DFT results

Crystal	Symmetry	Case	observed	Theory	Remark	Calculated direct gap Eg,dir [eV]
CdAlPSe	R3m, No. 160	-	-	DFT (PBEsol)	-	1.375
ordered Mg0.6Zn0.4O	R-3m, No. 166	under biaxial strain of +0.8% in the (0001) plane	-	HSE06 hybrid DFT	-	4.639
Pb2LaNbO6	I4/m, No. 87	fixed Ba2LaNbO6 cell	-	DFT-LDA	-	1.784
Rb2AgTlI4	P2/m, No. 10	-	-	DSH+SOC	-	4.745
La2Se3	R-3c	-	La2Se3 (I-43d): band gap 2.3 eV	HSE06 hybrid DFT	-	3.208
lutetium(III) telluride (100) surface	Fddd, No. 70	8.4 Å slab	-	HSE06 hybrid DFT	-	1.671
SnPt2S4Se2	P3m1	+1.5% uniaxial strain along [1-100]	-	DFT-LDA	-	0.851
FrAgSnCl2F4	C2, No. 5	under biaxial strain of -0.8% in the (001) plane	-	DFT (PBEsol)	-	2.355
RbZnAuS2	Cmme, No. 67	-	-	HSE06 hybrid DFT	-	2.821
wurtz-stannite Cu2CdSiS4	-	under uniaxial strain of +1.5% in the [010] direction	unstrained Cu2CdSiS4 (orthorhombic, Pmn21): band gap 2.45 eV	GW (G0W0@r²SCAN)	doubtful: the differences between the cells may be largely numerical noise or rounding	1.910
SbH3	Ama2	-	-	HSE06+D3(BJ)	-	4.087
Pb3Si2O7	R-3c, No. 167	-	-	HSE06 hybrid DFT	-	3.512